DFT results

Mg_{La} in Ba4La3F17 [P1, triclinic] (1a site at x = 0.34, y = 0.21, z = 0.91, growth conditions giving the lowest defect formation energy) was studied in r2SCAN with HSE06 band edges, where its E_form at the VBM (q = +1) equals 1.77 eV, its E_form at the VBM (q = 0) equals 2.14 eV and its E_form at the VBM (q = -1) equals 3.14 eV.
Within r2SCAN with HSE06 band edges, P_{Ga} in ordered Ga0.25Al0.75P [P-43m, cubic] (at the chemical potential limit most favorable to the defect) is found to have an E_form at the VBM (q = +2) of -0.67 eV, an E_form at the VBM (q = +1) of 0.46 eV, an E_form at the VBM (q = 0) of 2.00 eV, an E_form at the VBM (q = -1) of 4.14 eV and an E_form at the VBM (q = -2) of 6.78 eV.
Within r2SCAN+rVV10 with HSE06 band edges, Ba_{K} in K3Na2SnP3 [Cmce, orthorhombic] (8f (0, 0.24, 0.18), growth conditions giving the lowest defect formation energy) (remark: further charges may be stable) is found to have an E_form at the VBM (q = +1) of -0.81 eV.
Within r2SCAN with HSE06 band edges, La_{i} in LaTa3O9 [C2/m, monoclinic] (at the chemical potential limit most favorable to the defect) (remark: further charges may be stable; Its formation energy is below zero at every Fermi level, so either the crystal takes up this defect in bulk, or a competing phase that would limit it isn't listed) is found to have an E_form at the VBM (q = +3) of -12.16 eV, an E_form at the VBM (q = +2) of -8.38 eV, an E_form at the VBM (q = +1) of -4.59 eV and an E_form at the VBM (q = 0) of -0.80 eV.